Calculated properties

Calculations on ordered Mg<sub>0.4</sub>Zn<sub>0.6</sub>Se [R3m] with r2SCAN meta-GGA yield a density of 4.405 g/cm³, a mean distance to the nearest neighbour of 2.481 Å, a lattice constant a of 4.076 Å, a lattice constant c of 50.27 Å and a mean distance from the Se site to its 4 nearest neighbours of 2.503 Å.
With r2SCAN meta-GGA, we obtain for Rh4SiSb3 [Pm] a unscreened plasma energy of free electrons of 3.31 eV, a least unscreened plasma energy over polarisations of 2.80 eV, a lowest plasmon of 19.36 eV, a sunlight absorbed by an opaque piece of 51 %, a daylight through a 10 nm film of 22 % and a width of hyperbolic range of 0.00 eV.
Calculations on Mg3Ti4Al [P4/mmm] with MACE-MPA-0 (machine-learned potential) (remark: doubtful: it relaxed to a cell whose proportions differ from the given one's by over 8%) yield a lowest optical phonon at the zone centre (negative if imaginary) of 109.5 cm⁻¹.
Calculations on Fr<sub>2</sub>CrBr<sub>4</sub> [I4/mmm] with r2SCAN+U+rVV10 yield an interband ε2 (3 eV) of 0.14 and an interband ε2 (5 eV) of 0.87.